Crystal, Symmetry, Functional, Volume of the conventional unit cell (9 atoms) [Å³]
trigonal MoBaSbO6, "P312, #149", DFT-HSE06, 140.2